* Hf1 Zn1 Zr2 [P4/mmm, no. 123]: PBEsol volume of the conventional unit cell 80.28 Å³, number of formula units Z 1, volume per atom 20.07 Å³
* Al5 Cu3 Ir1 Ru1 [Cm, no. 8]: HSE06 volume of the conventional unit cell (Z = 2) 284.3 Å³
* Ba2 O2 S2 Sn1 [P21/m, no. 11]: r²SCAN volume of the conventional unit cell 331.6 Å³, number of formula units Z 2, volume per atom 23.68 Å³
* Cd1 Pb4 Se1 Te4 [I4/mmm, no. 139]: PBEsol volume of the conventional unit cell (20 atoms) 631.5 Å³
* Al1 B2 Ga1 N4 [P3m1, no. 156]: r²SCAN volume of the conventional unit cell 67.41 Å³, number of formula units Z 1
* Mo1 N2 V1 [P-6m2, no. 187]: HSE06 volume of the conventional unit cell (Z = 1) 36.38 Å³, volume per atom 9.096 Å³
* tin sesquisulfide (Sn2S3) [R-3m, no. 166]: r²SCAN+rVV10 volume of the conventional unit cell (hexagonal axes, 15 atoms) 346.1 Å³
* NaLa2SbO6 [P21/c]: PBE volume of the conventional unit cell (Z = 2) 286.6 Å³
* In4 S4 Se1 Te1 [Imm2, no. 44]: CHGNet 0.3.0 (machine-learned potential) volume of the conventional unit cell 652.0 Å³, number of formula units Z 2
* CaGa2Se4 [Cccm]: r²SCAN volume of the conventional unit cell 713.2 Å³, number of formula units Z 4
* Mo7 Ti1 [Cmmm, no. 65]: r²SCAN volume of the conventional unit cell (Z = 2) 251.6 Å³, volume per atom 15.73 Å³
* Ni2 Si1 Te1 Y2 [R3m, no. 160]: LDA volume of the conventional unit cell (hexagonal axes, 18 atoms) 339.1 Å³, volume per atom 18.84 Å³
* Mg3Au3Zn2 [Immm]: r²SCAN volume of the conventional unit cell (16 atoms) 269.6 Å³, volume per atom 16.85 Å³
* Li2NbSe2 [P-4m2]: r²SCAN volume of the conventional unit cell (5 atoms) 105.4 Å³, volume per atom 21.08 Å³
* Mn3 Ni2 O8 [C2/m, no. 12]: HSE06 volume of the conventional unit cell (26 atoms) 257.4 Å³
* Ga1 Se4 Y5 [I4/m, no. 87]: r²SCAN volume of the conventional unit cell 489.0 Å³, number of formula units Z 2
* ordered CoGe0.25Si0.75 [P21, no. 4]: PBEsol volume of the conventional unit cell (16 atoms) 174.3 Å³, volume per atom 10.89 Å³
* Fe1 Mn3 [Pmmm, no. 47]: r²SCAN volume of the conventional unit cell (4 atoms) 52.92 Å³
* vanadium diiodide (VI2) [Pnma, no. 62]: r²SCAN volume of the conventional unit cell 391.3 Å³, number of atoms in the cell 12, volume per atom 32.61 Å³
* As1 Er1 P1 Pd1 [P4/nmm, no. 129]: PBEsol volume of the conventional unit cell 143.4 Å³, number of atoms in the cell 8
* Ge1 O8 Si1 W2 [Pm, no. 6]: PBE volume of the conventional unit cell 121.4 Å³, number of formula units Z 1, volume per atom 10.12 Å³
* MoNbRu2 [I4/mmm]: PBE volume of the conventional unit cell 122.8 Å³, number of atoms in the cell 8, volume per atom 15.35 Å³
* CsFeF4 [P4/mmm]: r²SCAN+U volume of the conventional unit cell 101.5 Å³, number of atoms in the cell 6
* Cu1 Sn1 Ti1 [P63mc, no. 186]: r²SCAN volume of the conventional unit cell 100.9 Å³, number of atoms in the cell 6
* Li3Nb2VCo3Al3 [Imm2]: optPBE-vdW volume of the conventional unit cell 309.1 Å³, number of atoms in the cell 24, volume per atom 12.88 Å³
* Ca2 N2 Pt1 [I4/mmm, no. 139]: r²SCAN volume of the conventional unit cell (10 atoms) 160.5 Å³
* Al2 Rh1 Ru1 [P4/mmm, no. 123]: PET-OMAD-S (machine-learned potential) volume of the conventional unit cell (4 atoms) 52.33 Å³, volume per atom 13.08 Å³
* Se1 Te1 Zn2 [R3m, no. 160]: r²SCAN volume of the conventional unit cell (hexagonal axes) 307.2 Å³, number of formula units Z 3
* RbCl3 [R-3m]: PBEsol+D3(BJ) volume of the conventional unit cell (hexagonal axes, Z = 3) 485.9 Å³
* O1 Y2 [Fddd, no. 70]: MACE-MPA-0 (machine-learned potential) volume of the conventional unit cell (24 atoms) 482.9 Å³
* Cu2 Li4 Mn2 O7 [C2/m, no. 12]: PBE+U volume of the conventional unit cell (Z = 2) 284.1 Å³
* Ce2 Cl2 Ge1 [P-3m1, no. 164]: r²SCAN+D3(BJ) (remark: doubtful: the cell isn't fully relaxed) volume of the conventional unit cell (Z = 1) 141.1 Å³